First-principles data

compound & space group & system & method & remark & result & lab value \\
\hline
SrBiO$_2$Br & Cmcm, no. 63 & Vac$_{Br}$, at the allowed chemical potentials that minimize its formation energy & r2SCAN with HSE06 band edges & further charges may be stable & defect formation energy at the valence band maximum (q = +1) -1.41 eV; defect formation energy at the valence band maximum (q = 0) 1.79 eV; defect formation energy at the valence band maximum (q = -1) 5.61 eV & - \\
AgNiF$_4$ & P2$_1$/c, no. 14 & - & r2SCAN+U & - & energy above the hull (EAH) 23 meV/atom; crystal density 5.35 g/cm3 & - \\
SiPF & P3m1, no. 156 & - & DFT-HSE06 & - & computed smallest valence-to-conduction band separation at the same k-point 3.80 eV; computed E$_g$ (with SOC) 3.35 eV & - \\
TmNi4As2 & #136 & - & DFT-r2SCAN & - & maximum ρλ over the transport axes 24.2 ×10⁻¹⁶ Ω m² & - \\
Zn6STe5 & Pm & Cu substituting for Zn (site 5 of 6), 1 in 12 & DFT-r2SCAN & - & lattice constant a 7.283 Å; unit-cell parameter b 4.214 Å; unit-cell parameter c 10.40 Å; ⟨d$_{NN}$⟩ (dopant site, 4-fold coordination) 2.549 Å; ΔV/V (per-atom volumes) -1.287 % & - \\
YScRhNi & F-43m & neutral Sc-on-Rh antisite, 32-atom cell & BEEF-vdW & - & average DOS within approximately ±0.4 eV of the Fermi level 0.728 states/eV per atom & - \\
Nb$_2$O$_2$(Se$_2$O$_5$)(SeO$_3$)$_2$ & Pc, no. 7 & - & DFT-r2SCAN & - & ω$_{LO}$,max 975 cm-1 & - \\
Mg6Te5Se & C2/m & +2.4% shear strain between [001] and [010] & DFT-r2SCAN & - & computed lowest direct bandgap 1.099 eV & - \\
In & I4/mmm & - & vdW-DF2 & - & computed electronic band gap 0.00 eV & band gap = 0 eV (a metal, no gap) \\
Ca$_3$Cu$_4$Zn$_4$ & I$\bar{4}$3m, no. 217 & - & isotropic Eliashberg theory in r2SCAN & - & isotropic Eliashberg T$_c$ (r2SCAN, SOC-corrected where applicable) 0.0 K & - \\
2H-tungsten ditelluride & - & Y$_{W}$, 1-in-8 replacement & r2SCAN+rVV10 & doubtful & total spin moment m$_s$ of the cell 0.338 μB; largest on-site spin moment 0.085 μB & - \\
V$_{12}$RuSi$_3$ & Pmmm, no. 47 & - & DFT-r2SCAN & - & ⟨V$_{Bader}$⟩(V) 11.1 Å³; ⟨V$_{Bader}$⟩(Ru) 20.0 Å³; ⟨V$_{Bader}$⟩(Si) 17.7 Å³ & - \\
TaFe$_2$B$_4$ & Immm, no. 71 & - & DFT-r2SCAN & - & largest atomic magnetic moment 1.95 μB; magnetic polarization J 0.00 T; magnitude of the spin polarisation P at the Fermi energy 0.00 %; energy advantage of parallel spin alignment over the best alternative arrangement -63.5 meV per magnetic atom & - \\
ordered TaAl$_{1.5}$In$_{0.5}$ & Fmmm, no. 69 & - & optB88-vdW & without LO-TO splitting & maximum zone-center phonon frequency (no LO-TO splitting) 336 cm-1 & - \\
samarium(III) bromide (SmBr$_3$) & Cmcm, no. 63 & - & r2SCAN+rVV10 & 4f levels left out & energy above the hull (EAH) 0.0 meV/atom; crystal density 5.56 g/cm3 & density = 5.4 g/cm³ (rhombic) \\
inverse spinel magnesium indium oxide & Imma, no. 74 & electron carriers & HSE06 with spin–orbit coupling & - & maximum S²σ/τ at 300 K 2.1 ×10¹⁰ W/(m K² s); maximum S²σ/τ at 600 K 5.8 ×10¹⁰ W/(m K² s); maximum S²σ/τ at 900 K 10 ×10¹⁰ W/(m K² s) & - \\
Sr$_2$MnRh$_4$Sn$_3$ & P$\bar{4}$m2, no. 115 & - & DFT-r2SCAN & - & formation energy from the elements -0.63 eV atom⁻¹ & - \\
Fm-3m TaN(100) on P4/mmm MnAl(001) & - & - & r2SCAN+rVV10 & - & work per unit area to separate the interface into two free surfaces 2.46 J/m^2; shortest distance across the interface 2.03 Å; Φ(TaN) − Φ(MnAl) -0.84 eV & - \\
IrRhPd (10$\bar{1}$0) surface & P$\bar{3}$m1, no. 164 & 9.4 Å slab & r2SCAN+SOC & - & computed electronic band gap 0.00 eV & - \\
MgSc2Ni & P4/mmm & - & PBEsol+DMFT & - & max. long-lived d moment (PM state) 0.072 μB; maximum instantaneous local moment of a d shell 1.015 μB; ratio of the quasiparticle effective mass to the band mass 1.094 & - \\
SrCuAs$_2$O$_7$ & P2$_1$/c, no. 14 & - & r2SCAN+U & - & electron occupation of the 2p subshell per oxygen atom 5.0; VBM-referenced center of mass of the occupied O 2p partial DOS -2.44 eV & - \\
NaBaYBr$_6$ & P$\bar{3}$1c, no. 163 & - & r2SCAN+rVV10 & - & cell volume per atom 35.4 Å³/atom & - \\
Y2Rh2Ir3B4 & Fmmm & - & DFT-r2SCAN & - & principal component of the electric field gradient at the yttrium site 6.21 ×10²¹ V/m²; asymmetry parameter η of the Y EFG tensor 0.99; principal component of the electric field gradient at the rhodium site -3.96 ×10²¹ V/m²; principal component of the electric field gradient at the boron site 0.75 ×10²¹ V/m²; asymmetry parameter η of the B EFG tensor 0.94 & - \\
Tl2TeCl6 & Fm-3m & - & r2SCAN+rVV10 & - & bulk modulus B$_0$ 23 GPa & - \\